According to r2SCAN+rVV10, SnSO4 (space group P-1) has a conventional cell volume (12 atoms) of 168.2 Å³.